Calculated properties

Task: estimate the r2SCAN result for monoclinic silver mercury vanadium oxide (AgHgVO₄) (C2).
Answer: hole mass (along c) 1.1 m_e, hole mass (along b) 2.6 m_e and hole mass (normal to the bc plane) 39 m_e

Task: estimate the r²SCAN+U result for monoclinic Fe₂(SeO₃)₃·H₂O (P2₁/c).
Answer: nearest neighbours (H–O) 0.97 Å, nearest neighbours (Se–O) 1.69 Å and nearest neighbours (Fe–O) 1.95 Å

Experimentally, Pb on Si has a Schottky barrier for electrons of 0.724 eV (single crystal, (111) face, 298 K, (1x1)i interface, mean homogeneous barrier from patchy-contact fit of 68 diodes, I/V) and a Schottky barrier for holes of 0.55 eV (300 K).
Task: estimate the r²SCAN with HSE06 band edges result for the Si(100)/Pb interface.
Answer: electron barrier 0.78 eV and hole barrier 0.34 eV

Q: What does r2SCAN give for hexagonal strontium palladium aluminum silicide (Sr₃PdAl₃Si₂) (P6̄2m)?
A: The bulk modulus is 61 GPa.